Computed values

| Formula | Space group | Theory | Remark | Result | lab value |
|---|---|---|---|---|---|
| U4Co3Ni | Pmm2, no. 25 | r²SCAN | - | crystal density 14.49 g cm⁻³; energy above the convex hull of competing phases 183 meV per atom; cohesive energy 5.13 eV/atom; DOS at the Fermi level 0.97 per eV per atom | - |
| Co3Ni5Al4 | P3m1 | r²SCAN | - | crystal density 7.024 g cm⁻³; mean nearest-neighbour distance 2.426 Å; lattice constant a 4.007 Å; lattice constant c 9.831 Å; Al-site bond length averaged over the 11 nearest neighbours 2.545 Å | - |
| Mo7B2 | P21/m, no. 11 | r²SCAN | - | crystal density 9.56 g cm⁻³; energy above the convex hull of competing phases 84 meV per atom; cohesive energy 5.90 eV/atom; DOS at the Fermi level 0.47 per eV per atom | - |
| Ce2(CN2)NCl | Cmmm | r²SCAN | - | crystal density 5.01 g cm⁻³; energy above the convex hull of competing phases -10 meV per atom; cohesive energy 6.01 eV/atom | - |
| lutetium sulfide (Lu2S3) | R-3m, no. 166 | r²SCAN+D4 | - | crystal density 6.19 g cm⁻³; energy above the convex hull of competing phases 92 meV per atom | Lu2S3 (rhombohedral, R-3c): density = 6.26 g/cm³ (298 K) |
| amorphous Sb32Ge5Se63 | - | r²SCAN+rVV10 | a learned potential made the glass | volumetric mass density 5.07 g cm⁻³ | - |
| Sr2Ru2O9 | P-1 | r²SCAN | - | crystal density 4.34 g cm⁻³; energy above the convex hull of competing phases 51 meV per atom; cohesive energy 4.83 eV/atom; DOS at the Fermi level 0.22 per eV per atom | - |
| cubic barium fluoride | Fm-3m, no. 225 | r²SCAN | - | crystal density 4.90 g cm⁻³; energy above the convex hull of competing phases -848 meV per atom; cohesive energy 5.45 eV/atom | density = 4.89 g/cm³ (undoped), cohesive energy = 366.7 kcal/mol |
| Ba3BeO4 | R-3c | r²SCAN | - | crystal density 5.72 g cm⁻³; cohesive energy 5.50 eV/atom | - |
| Pd3Ga7 | Im-3m, no. 229 | r²SCAN | - | crystal density 7.916 g cm⁻³; mean nearest-neighbour distance 2.580 Å; lattice constant a 8.782 Å; mean first-shell distance at the Ga site 2.675 Å | a = 8.76 Å (Ir3Sn7 type) |
| Co2NbIn | Fm-3m, no. 225 | r²SCAN | - | crystal density 9.34 g cm⁻³; energy above the convex hull of competing phases -48 meV per atom; cohesive energy 4.70 eV/atom; DOS at the Fermi level 0.21 per eV per atom | - |
| Ba2AgAl3Ge4 | P-4m2, no. 115 | r²SCAN | - | crystal density 5.49 g cm⁻³ | - |
| inverse spinel nickel manganite | P4122, no. 91 | r²SCAN+U | - | crystal density 5.21 g cm⁻³; energy above the convex hull of competing phases -10 meV per atom | - |
| amorphous Si70Sc30 oxynitride with 6% N | - | a learned potential | - | density (d) 2.659 g cm⁻³; atomic number density ρ0 72.620 atoms/nm³; average cation coordination 4.441 | - |
| Ca4TiO5 | C2/m, no. 12 | r²SCAN+U | - | crystal density 3.43 g cm⁻³; energy above the convex hull of competing phases 65 meV per atom | - |
| glassy Co57Fe28B8Zr7 | - | r²SCAN | a learned potential made the glass | volumetric mass density 8.09 g cm⁻³ | - |